{"formula": "PbZn5Nd2", "sg": "Cmcm", "xc": "r2SCAN meta-GGA", "absorption of a small sphere in water (400 to 700 nm) [μm²/μm³]": 12, "absorption of a small sphere in water (700 to 1350 nm) [μm²/μm³]": 5.2}
{"formula": "GaBa2AsP", "sg": "Pmmn", "xc": "r2SCAN+rVV10", "field gradient Vzz (Ba) [×10²¹ V/m²]": -1.87, "field gradient's asymmetry (Ba)": 0.21, "quadrupole coupling size (Ba) [MHz]": 10.7, "highest NQR line (Ba) [MHz]": 5.38, "field gradient Vzz (Ga) [×10²¹ V/m²]": 6.27, "field gradient's asymmetry (Ga)": 0.97}
{"formula": "Sr5Sb2O2", "sg": "Ima2", "xc": "r2SCAN0", "calculated least direct gap [eV]": 2.90, "calculated band gap with spin-orbit coupling [eV]": 2.65, "density [g/cm³]": 4.49, "energy above competing phases [meV/atom]": 61}
{"formula": "Cr3Si-type Mo3Si", "xc": "r2SCAN meta-GGA", "phonon energy below which half of the resistivity at 77 K lies [meV]": 23}